First-principles data

## orthorhombic Sn6FeY2 in Cmmm
DFT-r2SCAN results
unit cell volume: 446.8 Å³
number of formula units Z: 2
volume per atom: 24.82 Å³

## monoclinic Ag3Po2 in P21/m
DFT-r2SCAN results
unit cell volume (10 atoms): 265.8 Å³

## Ga2Al2N3P in P3m1
DFT (LDA) results
unit cell volume: 100.0 Å³
number of atoms in the cell: 8

## monoclinic Ga5InTeSe5 in Cm
r²SCAN+D3(BJ) results
unit cell volume: 634.5 Å³
number of formula units Z: 2